r2SCAN+rVV10 run on Ge₂₇Se₄₈S₂₅ glass (remark: a learned potential made the glass) finished: density = 3.574 g/cm³, Young's modulus = 12.068 GPa, mean coordination = 2.547, mean bond length = 2.320 Å, formation energy = -0.179 eV/atom
r2SCAN+rVV10 run on rhombohedral AsPSn₂ (R3m) (remark: elastically unstable) finished: density = 4.51 g/cm³
r2SCAN+rVV10 run on amorphous B44Al33Ge23 oxide (remark: a learned potential made the glass) finished: density = 2.886 g/cm³, Young's modulus = 64.420 GPa, mean coordination of the cations = 3.795, mean bond length = 1.638 Å, formation energy = -2.495 eV/atom
a learned potential run on amorphous As33Si19Te48 finished: density = 4.659 g/cm³, number density = 30.728 atoms/nm³, mean coordination = 2.749
r2SCAN+U run on rhombohedral NiO₃Sb (R3̄) finished: density = 6.99 g/cm³, energy above competing phases = 240 meV/atom
r2SCAN+rVV10 run on NaSnN (P63mc) finished: density = 4.96 g/cm³, energy above competing phases = 18 meV/atom, cohesive energy = 3.34 eV/atom
r2SCAN+rVV10 run on orthorhombic Be₂S₃Zn (Fdd2) finished: density = 3.12 g/cm³, energy above competing phases = 17 meV/atom, cohesive energy = 4.24 eV/atom
r2SCAN+rVV10 run on (Al₂O₃)₀.₅₂₇(Y₂O₃)₀.₂₅₉(HfO₂)₀.₂₁₄ glass (remark: a learned potential made the glass) finished: density = 4.71 g/cm³
r2SCAN run on Pb5Au2O8 (I4/mmm) finished: density = 10.87 g/cm³, mean distance to the nearest neighbour = 2.203 Å, lattice constant a = 8.425 Å, lattice constant c = 6.703 Å, mean distance from the Pb site to its 8 nearest neighbours = 2.724 Å
r2SCAN run on WC (Fm-3m) finished: density = 15.64 g/cm³, cohesive energy = 7.48 eV/atom, states at Fermi level = 0.498 per eV per atom [observed: WC (hexagonal, P-6m2): density = 15630 kg/m³, cohesive energy = 8.31 eV per atom (atomization energy from thermochemical data at 298 K)]
r2SCAN+rVV10 run on amorphous Si55Al45 oxynitride with 37% N (remark: a learned potential made the glass) finished: density = 2.917 g/cm³, Young's modulus = 162.326 GPa, mean coordination of the cations = 4.167, mean bond length = 1.756 Å, formation energy = -2.301 eV/atom
r2SCAN run on trigonal C₃Nb₃Pd₄ (P3) finished: density = 9.54 g/cm³, energy above competing phases = 123 meV/atom, cohesive energy = 6.19 eV/atom, states at Fermi level = 0.72 per eV per atom
r2SCAN+rVV10 run on amorphous Sb18S36Se27Te19 finished: density = 4.385 g/cm³, mean bond length = 2.510 Å
r2SCAN run on monoclinic C₄HfZr₄ (C2/m) finished: density = 7.55 g/cm³, energy above competing phases = 6 meV/atom, cohesive energy = 7.59 eV/atom, states at Fermi level = 0.25 per eV per atom
r2SCAN+D4 run on monoclinic C₆H₈O₂N₃Cl (P2₁/c) finished: density = 1.62 g/cm³, energy above competing phases = 411 meV/atom
r2SCAN+rVV10 run on Sn₅Ge₃₈Se₅₇ glass (remark: a learned potential made the glass) finished: density = 4.69 g/cm³
r2SCAN+rVV10 run on SrPd2Bi2 (C2/m) finished: density = 9.31 g/cm³
r2SCAN run on orthorhombic AuSi (Pnma) finished: density = 9.93 g/cm³, energy above competing phases = 137 meV/atom, cohesive energy = 3.90 eV/atom, states at Fermi level = 0.43 per eV per atom
r2SCAN+rVV10 run on CGeTi₂ MAX phase finished: density = 5.67 g/cm³, energy above competing phases = -3 meV/atom, cohesive energy = 6.32 eV/atom, states at Fermi level = 0.39 per eV per atom [observed: density = 5.68 g/cm³ (theoretical density from lattice parameters)]
r2SCAN+rVV10 run on trigonal NbPdS₃ (P3̄1m) finished: density = 5.46 g/cm³, energy above competing phases = 156 meV/atom, cohesive energy = 4.87 eV/atom, states at Fermi level = 0.62 per eV per atom
r2SCAN+rVV10 run on (B₂O₃)₀.₆₅(Al₂O₃)₀.₃₅ glass (remark: a learned potential made the glass) finished: density = 2.225 g/cm³, Young's modulus = 56.6 GPa, mean coordination of the cations = 3.53, mean bond length = 1.560 Å, formation energy = -2.73 eV/atom
r2SCAN run on rhombohedral C₂ScU (R3̄m) finished: density = 8.81 g/cm³, energy above competing phases = 14 meV/atom, cohesive energy = 6.66 eV/atom, states at Fermi level = 0.36 per eV per atom
r2SCAN run on Ba4Sb6O19 (I41/amd) finished: density = 5.95 g/cm³, energy above competing phases = 94 meV/atom, cohesive energy = 4.72 eV/atom
r2SCAN run on tetragonal Mo₂O₆Sc (P4₂/mnm) finished: density = 5.34 g/cm³, energy above competing phases = 57 meV/atom, cohesive energy = 6.13 eV/atom, states at Fermi level = 0.16 per eV per atom